Calculated properties

| Formula | Symmetry | System | Functional | Remark | Magnetic moment [μB per atom] |
|---|---|---|---|---|---|
| Ni-Pt compound Ni3Pt13 | Amm2 | - | DFT (r2SCAN) | - | 0.4 |
| Si2Te3 | P6122 | - | rev-vdW-DF2 | - | 0.0 |
| chromium manganese fluoride (CrMnF6) | R-3 | fixed CrNiF6 cell | r2SCAN+rVV10 | - | 0.1 |
| Ti-Ag-In compound Ti3Ag2In3 | Immm | - | DFT (r2SCAN) | - | 0.0 |
| La-Co compound LaCo | P63/mmc | (0001) in-plane biaxial strain of -1% | DFT-PBEsol | doubtful | 0.3 |
| Mg2AlAsN4 | Pmn21 | - | DFT (r2SCAN) | - | 0.0 |
| scandium vanadium nitride (ScVN) | P4/nmm | - | DFT (r2SCAN) | - | 0.1 |
| W-Mn-Pd compound WMnPd6 | P4/mmm | - | DFT (r2SCAN) | - | 0.6 |